Computed values

ordered CaIn0.8Ga0.2 [P4/mmm] / DFT (r2SCAN) / bulk resistivity times mean free path along the axis where the product is largest 14.8 ×10⁻¹⁶ Ω m²
MnTe2Y6 [P-62m] / r²SCAN+rVV10 / bulk resistivity times mean free path along the axis where the product is largest 63.2 ×10⁻¹⁶ Ω m² / transport spin polarisation -14 %
Ag2InAl [C2/m] / DFT (r2SCAN) / bulk resistivity times mean free path along the axis where the product is largest 13.2 ×10⁻¹⁶ Ω m²
BiNSr2Zn [P4/mmm] / DFT (r2SCAN) / bulk resistivity times mean free path along the axis where the product is largest 94.7 ×10⁻¹⁶ Ω m²
La3Ni4Y [Pmm2] / DFT (r2SCAN) / bulk resistivity times mean free path along the axis where the product is largest 28.5 ×10⁻¹⁶ Ω m²
AlLaPdSi2 [I-4m2] / DFT (r2SCAN) / bulk resistivity times mean free path along the axis where the product is largest 38.9 ×10⁻¹⁶ Ω m²
GaMg4Ni [I4/mcm] / DFT (r2SCAN) / bulk resistivity times mean free path along the axis where the product is largest 14.4 ×10⁻¹⁶ Ω m²
Ga3MnRh2Ti3 [P-62m] / DFT (r2SCAN) / bulk resistivity times mean free path along the axis where the product is largest 24.4 ×10⁻¹⁶ Ω m²
Na3Zn2PdO6 [C2/m] / DFT (r2SCAN) / bulk resistivity times mean free path along the axis where the product is largest 51.5 ×10⁻¹⁶ Ω m² / transport spin polarisation -100 %
Co2EuSi2 [I4/mmm] / DFT (r2SCAN) / bulk resistivity times mean free path along the axis where the product is largest 18.4 ×10⁻¹⁶ Ω m² / transport spin polarisation -15 %
Au6BaSn8 [R-3] / DFT (r2SCAN) / bulk resistivity times mean free path along the axis where the product is largest 23.8 ×10⁻¹⁶ Ω m²
IrP2RuSr [I-4m2] / DFT (r2SCAN) / bulk resistivity times mean free path along the axis where the product is largest 54.4 ×10⁻¹⁶ Ω m²
CaRh6Se8 [R-3] / DFT (r2SCAN) / bulk resistivity times mean free path along the axis where the product is largest 42.4 ×10⁻¹⁶ Ω m²
Hf3Ni [Cmcm] / DFT (r2SCAN) / bulk resistivity times mean free path along the axis where the product is largest 21.8 ×10⁻¹⁶ Ω m²
CCo2SnY [Cmcm] / DFT (r2SCAN) / bulk resistivity times mean free path along the axis where the product is largest 27.0 ×10⁻¹⁶ Ω m²
CoNb2Ni3 [P6_3/mmc] / DFT (r2SCAN) / bulk resistivity times mean free path along the axis where the product is largest 12.4 ×10⁻¹⁶ Ω m² / transport spin polarisation 26 %
AgLa5Ni2 [I4/mcm] / DFT (r2SCAN) / bulk resistivity times mean free path along the axis where the product is largest 25.4 ×10⁻¹⁶ Ω m² / transport spin polarisation 2 %
Ca2Ir5Si2Sn [P4/mbm] / DFT (r2SCAN) / bulk resistivity times mean free path along the axis where the product is largest 43.9 ×10⁻¹⁶ Ω m²
La3Mn2N3Si2 [I4/mmm] / DFT (r2SCAN) / bulk resistivity times mean free path along the axis where the product is largest 252 ×10⁻¹⁶ Ω m²
Cu4MgPd15 [P4/mmm] / DFT (r2SCAN) / bulk resistivity times mean free path along the axis where the product is largest 9.03 ×10⁻¹⁶ Ω m²
As2Sc6Zn [P-62m] / DFT (r2SCAN) / bulk resistivity times mean free path along the axis where the product is largest 54.9 ×10⁻¹⁶ Ω m² / transport spin polarisation 45 %
MnRh4Zn5 [C2/m] / DFT (r2SCAN) / bulk resistivity times mean free path along the axis where the product is largest 25.2 ×10⁻¹⁶ Ω m²
TiNbPd6 [P4/mmm] / DFT (r2SCAN) / bulk resistivity times mean free path along the axis where the product is largest 15.7 ×10⁻¹⁶ Ω m²
MnTi2Zr [Immm] / DFT (r2SCAN) / bulk resistivity times mean free path along the axis where the product is largest 14.9 ×10⁻¹⁶ Ω m²
Ru3Sc2Si4 [C2/c] / DFT (r2SCAN) / bulk resistivity times mean free path along the axis where the product is largest 61.7 ×10⁻¹⁶ Ω m²
YNiSi3 [Cmmm] / DFT (r2SCAN) / bulk resistivity times mean free path along the axis where the product is largest 49.0 ×10⁻¹⁶ Ω m²
Cr2Ir2Ni5 [P-1] / DFT (r2SCAN) / bulk resistivity times mean free path along the axis where the product is largest 16.2 ×10⁻¹⁶ Ω m²
Co5Fe2 [C2/m] / DFT (r2SCAN) / bulk resistivity times mean free path along the axis where the product is largest 8.69 ×10⁻¹⁶ Ω m² / transport spin polarisation 67 %
Cr2Mo2V5 [P-1] / DFT (r2SCAN) / bulk resistivity times mean free path along the axis where the product is largest 10.5 ×10⁻¹⁶ Ω m²
Cu3GaY4 [R-3m] / DFT (r2SCAN) / bulk resistivity times mean free path along the axis where the product is largest 17.7 ×10⁻¹⁶ Ω m²
Ca2La3Pd4 [P2_1/c] / DFT (r2SCAN) / bulk resistivity times mean free path along the axis where the product is largest 34.0 ×10⁻¹⁶ Ω m²
B4C3Ni4Y3 [I4/mmm] / DFT (r2SCAN) / bulk resistivity times mean free path along the axis where the product is largest 30.2 ×10⁻¹⁶ Ω m²